Computed values

Within r²SCAN, tetragonal Zn4Pd8Ca (I4/mmm, #139) is found to have an ε″ (interband, 3 eV) of 12 and an ε″ (interband, 5 eV) of 4.6.
Within r2SCAN+U+rVV10 and HSE06, orthorhombic Mn2SiO3(OH)2·H2O (Pca2_1, #29) is found to have a wavenumber of the most intense infrared band of 2826 cm^-1, a highest infrared intensity among the vibrational modes of 3146 km/mol, a combined IR intensity of all vibrational modes of 12810 km/mol and a highest longitudinal-optic (LO) polar mode frequency of 3720 cm^-1.
orthorhombic Pd5Ba2P4 (Fmmm, #69) was studied in r²SCAN, where its number of 5p electrons per barium atom in filled states equals 6.0, its barium 5p band centre (filled states only, Fermi level at zero) equals -13.97 eV, its number of 4d electrons per palladium atom in filled states equals 9.2, its palladium 4d band centre (filled states only, Fermi level at zero) equals -3.57 eV, its number of 3p electrons per phosphorus atom in filled states equals 3.9 and its phosphorus 3p band centre (filled states only, Fermi level at zero) equals -3.87 eV.
Within r²SCAN, tetragonal Pd4Hf3Sb4 (I-42m, #121) is found to have an αe of 0.127, a polaron binding energy E_pol (electron) of 2.9 meV, a polaronic electron mass of 0.33 m_0, a Fröhlich coupling constant α for holes of 0.148, a polaron binding energy Ep (holes) of 3.4 meV and a polaron-renormalised hole mass of 0.41 m_0.
hexagonal Zn15Mn (P-6m2, #187) was studied in r²SCAN, where its logarithmic derivative of the magnetic moment with respect to volume equals 0.59 and its B equals 94.3 GPa.
orthorhombic AuNb (Cmme, #67) (compare: elements) was studied in GGA-PBEsol, where its volume V from the PBE functional revised for solids (PBEsol) equals 17.16 Å^3/atom and its energy of formation ΔEf (GGA-PBEsol) equals -0.140 eV per atom.
Hole carriers in rhombohedral ZrCaN2 (R-3m, #166) was studied in r2SCAN + spin-orbit coupling (remark: The undoped crystal's own electrons and holes change the coefficient by 10 μV/K or more up to 10¹⁸ per cm³ at 900 K, and the second set's often at heavier doping and lower temperature too. Those values hang on the gap, and on giving electrons and holes the same relaxation time. r2SCAN usually makes a gap too narrow. HSE06 gives these bands a gap of 1.38 eV), where its peak relaxation-time-normalized power factor at room temperature equals 6.4 ×10¹⁰ W/(m K² s), its peak relaxation-time-normalized power factor at 600 K equals 20 ×10¹⁰ W/(m K² s) and its peak relaxation-time-normalized power factor at 900 K equals 48 ×10¹⁰ W/(m K² s).
Within r²SCAN, monoclinic AlIr2Y2 (C2/c, #15) is found to have a 4d-projected local density of states at the Fermi level per eV per yttrium atom of 0.58, a 5d-projected local density of states at the Fermi level per eV per iridium atom of 0.44 and a 3p-projected local density of states at the Fermi level per eV per aluminum atom of 0.52.